{"compound": "Sn", "space_group": "Pm-3m", "method": "LDA", "unit cell volume [Å³]": 26.96, "number of atoms in the cell": 1}
{"compound": "Au2ZnSiTe4", "space_group": "I-4", "method": "r2SCAN+rVV10", "unit cell volume (16 atoms) [Å³]": 459.4}
{"compound": "tetragonal V2OsSi", "space_group": "#131", "method": "r²SCAN", "unit cell volume [Å³]": 103.5, "number of atoms in the cell": 8, "volume per atom [Å³]": 12.94}
{"compound": "orthorhombic Zr2VRu3Si3", "space_group": "#38", "method": "PBEsol", "unit cell volume (18 atoms) [Å³]": 266.4, "volume per atom [Å³]": 14.80}
{"compound": "Ba3SrTa2O9", "space_group": "P63/mmc", "method": "MACE-MPA-0 (machine-learned potential)", "unit cell volume [Å³]": 514.0, "number of formula units Z": 2, "volume per atom [Å³]": 17.13}
{"compound": "tetragonal Mn2TaGa", "space_group": "#123", "method": "r²SCAN", "unit cell volume [Å³]": 57.44, "number of atoms in the cell": 4}
{"compound": "tetragonal InGa2BSb4", "space_group": "#115", "method": "PET-OMat-S (machine-learned potential)", "unit cell volume (Z = 1) [Å³]": 226.0, "volume per atom [Å³]": 28.25}
{"compound": "In2NbBr4Cl2", "space_group": "C2/m", "method": "r2SCAN+rVV10", "unit cell volume (18 atoms) [Å³]": 523.8}
{"compound": "hexagonal Mn3Ir", "space_group": "#194", "method": "PBE", "unit cell volume [Å³]": 93.37, "number of atoms in the cell": 8}
{"compound": "tetragonal MnSb2", "space_group": "#140", "method": "MACE-MPA-0 (machine-learned potential)", "unit cell volume [Å³]": 248.1, "number of atoms in the cell": 12}
{"compound": "rhombohedral TiGaO3", "space_group": "#161", "method": "LDA", "unit cell volume (hexagonal axes) [Å³]": 296.3, "number of formula units Z": 6}
{"compound": "triclinic MgPb3Ga4O10", "space_group": "#1", "method": "SevenNet-0 (machine-learned potential)", "unit cell volume [Å³]": 275.6, "number of formula units Z": 1, "volume per atom [Å³]": 15.31}